| formula | symmetry | theory | result |
|---|---|---|---|
| BaBi2Mn2 | P-3m1, No. 164 | r2SCAN+rVV10 | cell volume 158.1 Å³; number of formula units Z 1; volume per atom 31.61 Å³ |
| LiNa3O2 | R-3m, No. 166 | SevenNet-l3i5 (machine-learned potential) | cell volume (hexagonal axes) 343.8 Å³; number of formula units Z 3 |
| SSeZn2 | I-42d, No. 122 | PET-OMat-S (machine-learned potential) | cell volume 349.5 Å³; number of formula units Z 4 |
| CdGeMg | F-43m, No. 216 | r²SCAN | cell volume (Z = 4) 263.9 Å³ |